Computed values

| crystal | symmetry | case | method | remark | result |
|---|---|---|---|---|---|
| CaCdO₂ | P3₁21, #152 | - | SCAN+rVV10 | - | hole mass (harmonic mean over directions) 3.355 m_e |
| Cs₂KInBr₃Cl | Pm, #6 | - | r2SCAN | doubtful | hole mass (harmonic mean over directions) 1.385 m_e |
| CuFeBr₂I₂ | P1, #1 | (010) in-plane biaxial strain of +2% | HSE06 | - | hole mass (harmonic mean over directions) 2.471 m_e; largest spin moment on one atom 3.933 μB; energy relative to the unstrained cell 1.255 meV/atom; mean in-plane stress, positive in tension 0.258 GPa |
| CsBiSSe | R3m, #160 | (0001) in-plane biaxial strain of +0.8% | PBEsol | - | hole mass (harmonic mean over directions) 0.717 m_e; energy relative to the unstrained cell 0.785 meV/atom; mean in-plane stress, positive in tension 0.497 GPa |
| fcc Ar | - | - | rVV10 | doubtful | hole mass (harmonic mean over directions) 2.239 m_e |
| Cu2HgSiS2TeSe | P1 | -4.5% biaxial strain in the (001) plane | PBEsol | - | hole mass (harmonic mean over directions) 0.537 m_e; energy relative to the unstrained cell 21.28 meV/atom; mean in-plane stress, positive in tension -3.571 GPa |